DFT results

Ti2VN3 (space group Pnma) by r2SCAN meta-GGA -> density 5.58 g/cm³, energy above competing phases 12 meV/atom, cohesive energy 6.47 eV/atom, states at Fermi level 0.28 per eV per atom
WRh5Ga4 (space group P4/mmm) by r2SCAN meta-GGA -> nearest neighbours (Rh–Ga) 2.59 Å, nearest neighbours (W–Rh) 2.75 Å
tetragonal IrCs2Br2F4 (space group I4/mmm) by HSE06 hybrid DFT -> calculated band gap 1.87 eV
Zn2SnSiN4 (space group I-4) by r2SCAN meta-GGA -> elastic constant (C16) -1.8 GPa